First-principles data

- lithium magnesium rhodium chloride LiMgRhCl<sub>6</sub> (R3), element: Li: r2SCAN average lithium binding energy E<sub>b</sub> 4.48 eV per atom, V<sub>avg</sub> for 100% Li extraction 4.48 V, Li-induced volumetric strain with respect to the empty framework 4.8 %, E<sub>hull</sub> of the fully Li-depleted phase (that phase excluded from the hull) 47 meV per atom, average voltage for full Li extraction 4.48 V